Calculated properties

Mg₇Cd₁₆ZnSe₁₆S₈ (space group Pm) was studied in HSEsol, where its unit cell volume equals 1239 Å³ and its number of atoms in the cell equals 48.
L12 TiPd₃ was studied in EAM (force field), where its unit-cell volume (4 atoms) equals 62.91 Å³.
Cs₂Rb₂Br₃I (space group Cmmm) was studied in PBEsol, where its cell volume V (16 atoms) equals 731.1 Å³ and its volume per atom equals 45.69 Å³.
Within r2SCAN, Pd₂Ga (space group P6₃/mmc) is found to have a unit-cell volume (6 atoms) of 87.96 Å³.
Within r2SCAN+rVV10, CuAl₂Se₄ (space group I4̄) is found to have a volume of the unit cell of 324.2 Å³, a number of atoms in the cell of 14 and a volume per atom of 23.16 Å³.
Within r2SCAN, Fe7Co (space group P-6m2) is found to have a unit cell volume of 96.00 Å³ and a number of formula units Z of 1.
scheelite LuCrO₄ was studied in PBEsol, where its conventional cell volume (24 atoms) equals 265.9 Å³ and its volume per atom equals 11.08 Å³.
Within r2SCAN, K2LiLuSb2 (space group P-4m2) is found to have a volume of the conventional unit cell (6 atoms) of 199.1 Å³.
Within r2SCAN, niobium dioxide (space group P2₁/c) is found to have a unit cell volume (Z = 4) of 140.6 Å³.
Within PBEsol, TiNi2Pd (space group P4/mmm) is found to have a volume of the unit cell of 49.46 Å³ and a number of formula units Z of 1.
Within LDA, CSi₃ (space group R3̄m) is found to have a unit cell volume (hexagonal axes) of 349.7 Å³ and a number of atoms in the cell of 24.
Within r2SCAN, Ni₂BiSb (space group P6̄m2) is found to have a unit-cell volume of 72.76 Å³ and a number of atoms in the cell of 4.
AgZn₅C₃ (space group P1̄) was studied in r2SCAN, where its unit cell volume equals 968.4 Å³ and its number of atoms in the cell equals 72.
Within PBEsol, Ca₂Cd₃Cu₂ (space group C2/m) is found to have a cell volume (Z = 2) of 290.6 Å³ and a volume per atom of 20.75 Å³.
Within PBEsol, CsZnSbBr6 (space group P312) is found to have a volume of the unit cell (9 atoms) of 341.4 Å³ and a volume per atom of 37.93 Å³.
Ca₅Sn₃H (space group I4/mcm) was studied in r2SCAN+rVV10, where its unit-cell volume (36 atoms) equals 983.9 Å³ and its volume per atom equals 27.33 Å³.